First-principles data

[r2SCAN meta-GGA] Sr2LaPaN4 [#10]: electron effective mass mn* (density of states) = 0.67 m0, Nc at 300 K = 1.4e+19 cm^-3, energy distance from the lowest conduction band to the next = 0.39 eV, effective mass of holes = 1.0 m0, effective hole mass for density of states calculations = 1.6 m0, valence band effective density of states Nv at 300 K = 5.1e+19 cm^-3
[r2SCAN+U] Mn2TiSnO6 [R3]: modulus of the Mn atomic spin moment with SO coupling = 4.17 μB